Computed values

With DFT-LDA, we obtain for SnGe3C2 (P3m1) a volume of the unit cell of 100.3 Å³, a number of formula units Z of 1 and a volume per atom of 16.72 Å³.